Calculated properties

C13H22O (space group P-1) was studied in r²SCAN+rVV10, where its m*_DOS (electrons) equals 5.9 m_0, its 300 K effective density of conduction-band states N_C equals 3.6e+20 per cm³, its gap to the next-higher conduction band equals 0.00 eV, its valence-band density-of-states effective mass equals 20 m_0, its effective DOS N_v (T = 300 K) equals 2.2e+21 per cm³ and its valence-band separation E_v1 − E_v2 equals 0.01 eV. MgTe2O5 (space group #60) was studied in DFT-r2SCAN, where its m*_DOS (electrons) equals 1.3 m_0, its 300 K effective density of conduction-band states N_C equals 3.8e+19 per cm³, its gap to the next-higher conduction band equals 0.35 eV, its hole effective mass equals 0.68 m_0, its valence-band density-of-states effective mass equals 0.82 m_0 and its effective DOS N_v (T = 300 K) equals 1.9e+19 per cm³. CaAl2S4 (space group #70) was studied in DFT-r2SCAN, where its m*_DOS (electrons) equals 0.79 m_0, its 300 K effective density of conduction-band states N_C equals 1.8e+19 per cm³, its gap to the next-higher conduction band equals 0.16 eV, its hole effective mass equals 0.98 m_0, its valence-band density-of-states effective mass equals 1.9 m_0 and its effective DOS N_v (T = 300 K) equals 6.3e+19 per cm³. Within r²SCAN+U, Rb2Ni2PoO6 (space group #12) is found to have a m*_DOS (electrons) of 0.72 m_0, a 300 K effective density of conduction-band states N_C of 1.5e+19 per cm³, an energy separation to the next conduction band of the same spin of 0.51 eV, a hole effective mass of 18 m_0, a valence-band density-of-states effective mass of 11 m_0 and an effective DOS N_v (T = 300 K) of 9.7e+20 per cm³. Within DFT-r2SCAN, PbCd2NpO6 (space group #146) is found to have a m*_DOS (electrons) of 6.8 m_0, a 300 K effective density of conduction-band states N_C of 4.5e+20 per cm³, an energy separation to the next conduction band of the same spin of 0.04 eV, a hole effective mass of 5.5 m_0, a valence-band density-of-states effective mass of 11 m_0 and an effective DOS N_v (T = 300 K) of 9.1e+20 per cm³. Within r²SCAN+rVV10, In2GeIBrCl2 (space group #107) is found to have a m*_DOS (electrons) of 0.89 m_0, a 300 K effective density of conduction-band states N_C of 2.1e+19 per cm³, a gap to the next-higher conduction band of 0.00 eV, a hole effective mass of 0.19 m_0, a valence-band density-of-states effective mass of 0.38 m_0 and an effective DOS N_v (T = 300 K) of 5.9e+18 per cm³. Within DFT-r2SCAN, NiCr2Se4 (space group #12) is found to have a m*_DOS (electrons) of 1.7 m_0, a 300 K effective density of conduction-band states N_C of 5.4e+19 per cm³, an energy separation to the next conduction band of the same spin of 0.20 eV, a hole effective mass of 0.82 m_0, a valence-band density-of-states effective mass of 1.1 m_0 and an effective DOS N_v (T = 300 K) of 3e+19 per cm³. Within r²SCAN+rVV10, Cs3RhO3 (space group Cmcm) is found to have a m*_DOS (electrons) of 7.3 m_0, a 300 K effective density of conduction-band states N_C of 4.9e+20 per cm³, a gap to the next-higher conduction band of 0.00 eV, a hole effective mass of 5.5 m_0, a valence-band density-of-states effective mass of 8.9 m_0 and an effective DOS N_v (T = 300 K) of 6.6e+20 per cm³. Within DFT-r2SCAN, Li2ZnSiO4 (space group P21/c) is found to have a m*_DOS (electrons) of 0.48 m_0, a 300 K effective density of conduction-band states N_C of 8.3e+18 per cm³, a gap to the next-higher conduction band of 1.36 eV, a hole effective mass of 5.5 m_0, a valence-band density-of-states effective mass of 14 m_0 and an effective DOS N_v (T = 300 K) of 1.3e+21 per cm³. MgSb2O6 (space group #136) was studied in DFT-r2SCAN, where its m*_DOS (electrons) equals 0.31 m_0, its 300 K effective density of conduction-band states N_C equals 4.3e+18 per cm³, its gap to the next-higher conduction band equals 1.97 eV, its hole effective mass equals 1.6 m_0, its valence-band density-of-states effective mass equals 1.6 m_0 and its effective DOS N_v (T = 300 K) equals 4.9e+19 per cm³. CaPdO3 (space group Imma) was studied in DFT-r2SCAN, where its m*_DOS (electrons) equals 2.2 m_0, its 300 K effective density of conduction-band states N_C equals 8.1e+19 per cm³, its gap to the next-higher conduction band equals 0.09 eV, its hole effective mass equals 1.8 m_0, its valence-band density-of-states effective mass equals 2.1 m_0 and its effective DOS N_v (T = 300 K) equals 7.8e+19 per cm³. Rb3SrCd2Br9 (space group #164) was studied in r²SCAN+rVV10, where its m*_DOS (electrons) equals 0.30 m_0, its 300 K effective density of conduction-band states N_C equals 4.2e+18 per cm³, its gap to the next-higher conduction band equals 2.08 eV, its hole effective mass equals 2.0 m_0, its valence-band density-of-states effective mass equals 7.9 m_0 and its effective DOS N_v (T = 300 K) equals 5.6e+20 per cm³.